Calculated properties

We ran DFT (r2SCAN) on TaCr$_{8}$ (I4/mmm) and found that its cell volume (Z = 2) is 216.3 Å³.

When MgIn2F4 (I4/mmm) is calculated with DFT (r2SCAN), the cell volume (14 atoms) is 231.1 Å³ and the volume per atom is 16.51 Å³.

When GeSi$_{9}$ (I-4m2) is calculated with PET-OMAD-S (machine-learned potential), the conventional cell volume is 405.3 Å³ and the number of formula units Z is 2.

We ran DFT-PBEsol on YScInN3 (Cmmm) and found that its conventional cell volume is 309.9 Å³ and its number of atoms in the cell is 24.

When CaPb2Te3 (C2/c) is calculated with PET-MAD-S 1.6 (machine-learned potential), the volume of the conventional unit cell (24 atoms) is 821.0 Å³.

We ran SevenNet-l3i5 (machine-learned potential) on SnZrSe3 (R3m) and found that its unit cell volume (hexagonal axes, Z = 3) is 462.6 Å³.

We ran DFT-PBE on NbMn2 (P63/mmc) and found that its conventional cell volume (Z = 4) is 159.1 Å³.

We ran LAK on gamma-titanium monoaluminide (P4/mmm) and found that its unit cell volume (2 atoms) is 32.88 Å³ and its volume per atom is 16.44 Å³.

We ran DFT (r2SCAN) on ordered In$_{0.5}$Ga$_{0.5}$P$_{0.25}$As$_{0.75}$ (Pmm2) and found that its volume of the conventional unit cell is 198.7 Å³ and its number of atoms in the cell is 8.

We ran PBE0 on rock-salt gadolinium monoarsenide and found that its unit cell volume is 204.5 Å³ and its number of formula units Z is 4.

When Au$_{2}$O$_{2}$Se (I4/mmm) is calculated with DFT (LDA), the volume of the conventional unit cell is 142.3 Å³ and the number of formula units Z is 2.

When TaNb$_{2}$B$_{2}$ (P4/mbm) is calculated with DFT (r2SCAN), the volume of the conventional unit cell (Z = 2) is 126.8 Å³.